DFT results

Q: What does r2SCAN+rVV10 give for CaSn<sub>3</sub>Se<sub>4</sub> in Pm?
A: The hydrostatic bulk modulus is 38.9 GPa.

Q: What does r²SCAN give for CeRuPO in P4/nmm?
A: The hydrostatic bulk modulus is 84.4 GPa.

Task: estimate the r²SCAN result for CuAlSnS4 in Imma.
Answer: hydrostatic bulk modulus 87.3 GPa

Task: estimate the r²SCAN result for LaNi<sub>2</sub>Pt<sub>3</sub> in P6/mmm.
Answer: hydrostatic bulk modulus 173 GPa

Q: What does r2SCAN+rVV10 give for CaLaNi in Immm?
A: The hydrostatic bulk modulus is 26.0 GPa.

Task: estimate the r²SCAN result for Co2PdPtSi2 in P4mm.
Answer: hydrostatic bulk modulus 218 GPa

In experiments on LiI (Fm-3m), the bulk modulus is 17.26 GPa (298 K, isothermal).
Task: estimate the r2SCAN+rVV10 result for LiI in P6<sub>3</sub>/mmc.
Answer: hydrostatic bulk modulus 23.0 GPa

Q: What does r2SCAN+rVV10 give for NiGaTe<sub>2</sub> in I-42d?
A: The hydrostatic bulk modulus is 56.0 GPa.

Task: estimate the r²SCAN result for Hf<sub>4</sub>TiPd in P4/mmm.
Answer: hydrostatic bulk modulus 103 GPa